Simulation summary

GGA-PBEsol run on C54 TiSi2 in Fddd, No. 70 finished: electron-phonon coupling constant λ = 0.272, average distance an electron travels between collisions at 300 K = 12.39 nm
GGA-PBEsol run on rock-salt YAs in Fm-3m finished: electron-phonon coupling constant λ = 0.107, average distance an electron travels between collisions at 300 K = 29.25 nm
r²SCAN run on cubic WRe in Pm-3m, No. 221 finished: electron-phonon coupling constant λ = 1.274, average distance an electron travels between collisions at 300 K = 2.917 nm
GGA-PBEsol run on yuanjiangite (AuSn), (11-20) plane strained biaxially by +2% finished: electron-phonon coupling constant λ = 0.496, average distance an electron travels between collisions at 300 K = 10.28 nm
r²SCAN run on cubic Zr3Sc in Pm-3m, No. 221 (remark: doubtful) finished: electron-phonon coupling constant λ = 2.089, average distance an electron travels between collisions at 300 K = 1.434 nm
GGA-PBEsol run on HfSi2 in Fddd finished: electron-phonon coupling constant λ = 0.338, average distance an electron travels between collisions at 300 K = 12.07 nm
GGA-PBEsol run on rock-salt HfN in Fm-3m, No. 225, (110) plane strained biaxially by +1.2% finished: electron-phonon coupling constant λ = 0.751, average distance an electron travels between collisions at 300 K = 5.670 nm
r²SCAN run on ScAl3 in Pm-3m, on the lattice of LiAl3 finished: electron-phonon coupling constant λ = 0.174, average distance an electron travels between collisions at 300 K = 27.64 nm